[r2SCAN+rVV10] sodium thallium iodide NaTl4I5 (#71): distance to the convex hull = 24 meV/atom, atomization energy per atom = 2.63 eV per atom, calculated density = 6.09 g/cm³, formation energy E_f calculated with spin–orbit coupling (SOC) = -0.781 eV per atom
[r2SCAN+rVV10] K2TiSeS2 (#63): distance to the convex hull = 0.0 meV/atom, atomization energy per atom = 4.17 eV per atom, calculated density = 2.79 g/cm³
[r2SCAN+rVV10] Ga4GeSe7 (Pc): distance to the convex hull = 15 meV/atom, atomization energy per atom = 3.53 eV per atom, calculated density = 4.79 g/cm³
[r2SCAN+U] lithium cerium bromide Li3CeBr6 (#5): distance to the convex hull = 34 meV/atom, calculated density = 3.81 g/cm³